At the r²SCAN level, orthorhombic BaSr3Ca4 (Pmn2_1) shows a cohesive energy of 1.94 eV per atom and a ρ of 2.29 g/cc. At the r²SCAN level, tetragonal Cs3AuF7 (P4/mbm) shows a cohesive energy of 3.27 eV per atom, a ρ of 5.26 g/cc and a formation energy per atom including spin-orbit coupling of -2.231 eV per atom. At the r²SCAN level, orthorhombic FeBON (Pmc2_1) shows a cohesive energy of 5.76 eV per atom and a ρ of 4.99 g/cc. According to r2SCAN+rVV10, monoclinic Na2AgU2Se6 (C2/m) has a cohesive energy of 4.31 eV per atom, a ρ of 6.21 g/cc and a formation energy per atom including spin-orbit coupling of -1.260 eV per atom. According to r²SCAN, orthorhombic Ti5AuZn4 (Pmmm) has a cohesive energy of 3.57 eV per atom, a ρ of 7.39 g/cc and a formation energy per atom including spin-orbit coupling of -0.303 eV per atom. At the r2SCAN+rVV10 level, rhombohedral RbLi2AcI6 (R-3) shows a cohesive energy of 3.23 eV per atom, a ρ of 4.03 g/cc and a formation energy per atom including spin-orbit coupling of -1.552 eV per atom. At the r²SCAN level, rhombohedral Tl3Rh3NpS8 (R-3m) shows a cohesive energy of 4.16 eV per atom, a ρ of 7.12 g/cc and a formation energy per atom including spin-orbit coupling of -0.768 eV per atom. At the AFQMC level, monoclinic NaN3 (C2/m) shows a cohesive energy of 3.944 eV per atom. According to r²SCAN, tetragonal Cs4CaF5 (I4/m) has a cohesive energy of 3.89 eV per atom and a ρ of 3.82 g/cc. At the r²SCAN level, tetragonal BaSr4Ca3 (P4/mmm) shows a cohesive energy of 1.90 eV per atom and a ρ of 2.44 g/cc. At the r²SCAN level, orthorhombic HgP2 (Pna2_1) shows a cohesive energy of 2.42 eV per atom, a ρ of 6.30 g/cc and a formation energy per atom including spin-orbit coupling of -0.036 eV per atom. According to r²SCAN, monoclinic Ba3Ca2Au2 (C2/m) has a cohesive energy of 2.93 eV per atom, a ρ of 5.22 g/cc and a formation energy per atom including spin-orbit coupling of -0.490 eV per atom. At the r2SCAN+rVV10 level, triclinic SeI2Cl (P1) shows a cohesive energy of 1.84 eV per atom, a ρ of 3.93 g/cc and a formation energy per atom including spin-orbit coupling of -0.115 eV per atom. At the AFQMC level, orthorhombic Ga2Te3 (Imm2) shows a cohesive energy of 2.984 eV per atom. Measurements on Ga2Te3 (F-43m) find a cohesive energy of 3.04 eV per atom (heats of formation). According to AFQMC, tetragonal Ba2SeS (P4/mmm) has a cohesive energy of 4.750 eV per atom. At the r²SCAN level, tetragonal Ba4MgCd (P4/mmm) shows a cohesive energy of 1.97 eV per atom and a ρ of 3.88 g/cc.